Ba₄LaSn₃O₁₂ in Im3̄m, #229 | r²SCAN | field gradient's asymmetry (Sn): 0.00
HfPt₉In₂ in P4/mmm, #123 | r²SCAN | field gradient's asymmetry (Hf): 0.00 | field gradient Vzz (In): 0.91 ×10²¹ V/m² | field gradient's asymmetry (In): 0.00
HfPd5Pt6 in P2/m | r²SCAN | field gradient's asymmetry (Hf): 0.96
Cu₂MgAsSe₄ in I4̄2m, #121 | r²SCAN | field gradient's asymmetry (As): 0.00 | quadrupole coupling size (As): 16.6 MHz | highest NQR line (As): 8.32 MHz | field gradient Vzz (Se): 29.9 ×10²¹ V/m² | field gradient's asymmetry (Se): 0.14
HfZr₂AuN in P4/mmm, #123 | r²SCAN | field gradient's asymmetry (Hf): 0.00 | field gradient Vzz (Zr): -13.8 ×10²¹ V/m² | field gradient's asymmetry (Zr): 0.07
Ba₂ErRuO₆ in Fm3̄m, #225 | r²SCAN | field gradient's asymmetry (O): 0.04 | quadrupole coupling size (O): 3.28 MHz | highest NQR line (O): 0.985 MHz
MgRh4Zn2Sn in R-3m | r²SCAN | field gradient's asymmetry (Sn): 0.00
K₂LuIrO₆ in Fm3̄m, #225 | r²SCAN | field gradient's asymmetry (O): 0.05 | quadrupole coupling size (O): 4.09 MHz | highest NQR line (O): 1.23 MHz
Ba3CaZn2 in P4mm | r²SCAN | field gradient's asymmetry (Ca): 0.00
Li₃EuMnN₃ in R3̄, #148, 151Eu Mössbauer spectrum | r²SCAN | field gradient's asymmetry (Eu): 0.00
Hf2Fe3Pt in P63/mmc | r²SCAN | field gradient's asymmetry (Hf): 0.00 | field gradient Vzz (Fe): -3.25 ×10²¹ V/m² | field gradient's asymmetry (Fe): 0.56
ScMg2Zr2 in I4/mmm | r²SCAN | field gradient's asymmetry (Zr): 0.00 | quadrupole coupling size (Zr): 6.66 MHz | highest NQR line (Zr): 2.00 MHz